DFT results

## AgCuF3 (space group P21/c)
r²SCAN+U results
volume of the conventional unit cell (20 atoms): 252.4 Å³